ScAlO3 (R3m) was studied in rigid-ion Morse (force field), where its cell volume (hexagonal axes, 15 atoms) equals 154.4 Å³ and its volume per atom equals 10.29 Å³.
Within r2SCAN+rVV10, Ba4Bi2O (I-42d) is found to have a cell volume of 1097 Å³, a number of formula units Z of 4 and a volume per atom of 39.17 Å³.
Within r2SCAN, Cr₃TiO₆ (R3, rhombohedral) (remark: doubtful) is found to have a cell volume (hexagonal axes, Z = 3) of 297.8 Å³.
Within r2SCAN, Bi₂Cu₃Zr₆Sb₇ (P4̄m2, tetragonal) is found to have a cell volume (Z = 1) of 405.9 Å³.
Within r2SCANh, AuNa₂RbO₂ (Pnnm, orthorhombic) is found to have a cell volume (12 atoms) of 224.3 Å³ and a volume per atom of 18.69 Å³.
Within rVV10, Ga6Te5Se (Cm) is found to have a cell volume of 729.5 Å³ and a number of atoms in the cell of 24.
Within SevenNet-l3i5 (machine-learned potential), Ba₂NBr (R3̄m, rhombohedral) is found to have a cell volume (hexagonal axes) of 363.9 Å³ and a number of formula units Z of 3.
Ni₂WV₃N (Fd3̄m, cubic) was studied in r2SCAN, where its cell volume equals 1304 Å³ and its number of atoms in the cell equals 112.
Within HSE06, LaLiTe₂ (R3̄m, rhombohedral) is found to have a cell volume (hexagonal axes, Z = 3) of 378.2 Å³.
ordered Ta₀.₂₅Nb₀.₇₅N (C2/c, monoclinic) was studied in PBEsol, where its cell volume (32 atoms) equals 333.9 Å³.
Within HSE06, Ca6SnPbNF (F-43m) is found to have a cell volume (Z = 4) of 952.0 Å³ and a volume per atom of 23.80 Å³.
Within PBEsol, Al8SiCN4S2 (Amm2) is found to have a cell volume (Z = 2) of 440.2 Å³.
Within r2SCAN, TaAcSr₂N₄ (Pmn2₁, orthorhombic) is found to have a cell volume (16 atoms) of 322.6 Å³.
Within HSE06, SnZn₂SiAs₄ (I4̄2m, tetragonal) is found to have a cell volume (16 atoms) of 374.9 Å³.
Within PET-OMat-S (machine-learned potential), calcium metavanadate (CaV₂O₆) (C2/m, monoclinic) is found to have a cell volume of 285.8 Å³ and a number of atoms in the cell of 18.
Within PBE, CuAu-type copper indium diselenide is found to have a cell volume of 101.7 Å³ and a number of formula units Z of 1.
Cu₂SrO₂ (I4₁/amd, tetragonal) was studied in PBEsol, where its cell volume (20 atoms) equals 287.2 Å³.
HfSiO4 (I41/amd) was studied in PBE0, where its cell volume equals 258.7 Å³, its number of formula units Z equals 4 and its volume per atom equals 10.78 Å³.
Mg₂Sr₃As₂Se₂ (R3̄m, rhombohedral) was studied in r2SCAN+rVV10, where its cell volume (hexagonal axes, 27 atoms) equals 736.3 Å³ and its volume per atom equals 27.27 Å³.
Within PET-MAD-S 1.6 (machine-learned potential), TiZr₂HfO₈ (Amm2, orthorhombic) is found to have a cell volume of 263.0 Å³ and a number of formula units Z of 2.
CdSn4Te5 (I4/mmm) was studied in PBEsol, where its cell volume equals 604.8 Å³ and its number of formula units Z equals 2.
Within r2SCAN, niobium(III) oxide (Nb₂O₃) (C2/c, monoclinic) is found to have a cell volume of 232.0 Å³, a number of formula units Z of 4 and a volume per atom of 11.60 Å³.
Zn₆MoNb₂ (Cmmm, orthorhombic) was studied in r2SCAN, where its cell volume equals 538.9 Å³ and its number of formula units Z equals 4.
Ga₂MgN₂F₂ (F4̄3m, cubic) was studied in r2SCAN, where its cell volume (56 atoms) equals 672.9 Å³.